Compound, Symmetry, Theory, Result
trigonal Ga2AlAs3, P3m1, r2SCAN, cell volume 136.8 Å³; number of formula units Z 1; volume per atom 22.80 Å³
In2B2Sb3As, P3m1, rev-vdW-DF2, unit-cell volume (8 atoms) 197.3 Å³
tetragonal Pd4PtSnP, P4/nmm, r2SCAN, unit cell volume 219.7 Å³; number of formula units Z 2
rhombohedral Zr12AlGaO2, R-3, SevenNet-0 (machine-learned potential), cell volume (hexagonal axes) 961.9 Å³; number of formula units Z 3
hexagonal K6CdO4, P63mc, r2SCAN, unit cell volume (Z = 2) 429.7 Å³
rhombohedral Sr3Sc4O9, R3, HSE06, cell volume V (hexagonal axes) 655.7 Å³; number of atoms in the cell 48
trigonal Mn2RuC6As6, P-31m, r2SCAN, unit-cell volume 330.0 Å³; number of atoms in the cell 15; volume per atom 22.00 Å³
tetragonal Cu2Ge, P4/nmm, PET-OMAD-S (machine-learned potential), unit cell volume (Z = 2) 80.09 Å³
rhombohedral ordered Hg0.4Cd0.6O, R3m, r2SCAN, "volume of the conventional unit cell (hexagonal axes, 30 atoms) 512.4 Å³"
tetragonal Mo2ClF5, I41md, r²SCAN+U, conventional cell volume (32 atoms) 716.8 Å³
cubic CsPbBr3, Pm-3m, PBEsol, cell volume V 203.0 Å³; number of atoms in the cell 5
rock salt strontium oxide, Fm-3m, MACE-MPA-0 (machine-learned potential), unit cell volume (Z = 4) 140.4 Å³
calcium-intercalated graphite (CaC6), -, PET-MAD-S 1.6 (machine-learned potential), conventional cell volume (hexagonal axes) 223.6 Å³; number of formula units Z 3; volume per atom 10.65 Å³
monoclinic CdZn3SeTe2S, Pm, r2SCAN, cell volume 209.9 Å³; number of formula units Z 1
CaBr3, P-1, PBEsol, unit cell volume 256.7 Å³; number of formula units Z 2; volume per atom 32.08 Å³
In3NPAs, Imm2, LDA, volume of the conventional unit cell (12 atoms) 260.5 Å³